DFT results

Calculations on Sn7Si (space group P-4m2, tetragonal) with DFT (r2SCAN) yield a volume of the conventional unit cell of 265.4 Å³ and a number of formula units Z of 1.
Calculations on K8Li8Pb7GeF48 (space group P312) with PBE0 yield a volume of the conventional unit cell of 1188 Å³ and a number of atoms in the cell of 72.
Calculations on Cs4NaNp3O12 (space group I4/mmm) with r²SCAN+U yield a unit cell volume (40 atoms) of 692.4 Å³ and a volume per atom of 17.31 Å³.
Calculations on niobium monoselenide (space group P63/mmc, hexagonal) with r²SCAN+rVV10 yield a volume of the unit cell of 70.64 Å³ and a number of formula units Z of 2.
Calculations on Cu2NiO4 (space group C2/c, monoclinic) with r²SCAN+U yield a cell volume of 271.3 Å³ and a number of atoms in the cell of 28.
With r²SCAN0, we obtain for rock-salt thorium mononitride (space group Fm-3m, cubic) a unit-cell volume of 136.6 Å³ and a number of formula units Z of 4.
With rSCAN, we obtain for Rb2AsF5 (space group I4mm, tetragonal) a unit cell volume of 303.5 Å³ and a number of atoms in the cell of 16.
Calculations on SnPbTe2 (space group P4/mmm, tetragonal) with SevenNet-l3i5 (machine-learned potential) yield a volume of the conventional unit cell (4 atoms) of 136.9 Å³ and a volume per atom of 34.23 Å³.
Calculations on Rb4Ge(P2S6)2 (space group C2/c, monoclinic) with DFT (r2SCAN) yield a unit cell volume of 2394 Å³ and a number of formula units Z of 4.
With DFT (r2SCAN), we obtain for TlAsTe2 (space group Cc, monoclinic) a unit-cell volume of 564.8 Å³ and a number of atoms in the cell of 16.
Calculations on MgZnTe2 (space group P-4m2, tetragonal) with PBE+D3 yield a volume of the conventional unit cell of 125.7 Å³ and a number of formula units Z of 1.
With PET-OMat-S (machine-learned potential), we obtain for L21 VCo2Sn a unit cell volume (16 atoms) of 217.7 Å³.
With rSCAN, we obtain for TiNF (space group F-43m) a unit cell volume (12 atoms) of 117.0 Å³ and a volume per atom of 9.746 Å³.
With DFT-PBE, we obtain for CsCl-type IrGa (space group Pm-3m) a unit cell volume (Z = 1) of 28.63 Å³ and a volume per atom of 14.32 Å³.
Calculations on AsTeF (space group Cmc21) with r²SCAN+rVV10 yield a volume of the conventional unit cell of 273.2 Å³ and a number of atoms in the cell of 12.
With DFT-PBE, we obtain for CsCl-type LaZn (space group Pm-3m) a conventional cell volume of 53.09 Å³ and a number of formula units Z of 1.